{"formula": "Cu2AlBS4", "sg": "C2", "xc": "PET-OMAD-S (machine-learned potential)", "volume of the conventional unit cell (Z = 2) [Å³]": 253.6}
{"formula": "SnGeBi2S5", "sg": "R3m", "xc": "rVV10", "unit cell volume (hexagonal axes) [Å³]": 706.9, "number of atoms in the cell": 27, "volume per atom [Å³]": 26.18}
{"formula": "Bi4S3Te3", "sg": "Cm", "xc": "PET-MAD-S 1.6+D3(BJ) (machine-learned potential)", "unit-cell volume (20 atoms) [Å³]": 601.1}
{"formula": "Pt3Al7", "sg": "Im-3m", "xc": "LDA", "volume of the unit cell (40 atoms) [Å³]": 654.5, "volume per atom [Å³]": 16.36}